{"compound": "Ta2Te2Se", "space_group": "C2/m", "method": "r2SCAN+rVV10", "interlayer d-spacing of the bulk [Å]": 7.13, "distance of closest approach between atoms of different layers [Å]": 3.72}
{"compound": "Rh2Se", "space_group": "Cmcm", "method": "r2SCAN+rVV10", "interlayer d-spacing of the bulk [Å]": 7.38, "distance of closest approach between atoms of different layers [Å]": 3.68}
{"compound": "diarsenic triselenide", "space_group": "P-1", "method": "r2SCAN+rVV10", "interlayer d-spacing of the bulk [Å]": 5.03, "distance of closest approach between atoms of different layers [Å]": 3.43}
{"compound": "KHg2NpBr8", "space_group": "P-1", "method": "r2SCAN+rVV10", "interlayer d-spacing of the bulk [Å]": 6.28, "distance of closest approach between atoms of different layers [Å]": 3.15}